Calculated properties

GGA-PBEsol predicts that Pb2ZnReO6 (I4/m) has a unit-cell volume (Z = 2) of 249.8 Å³.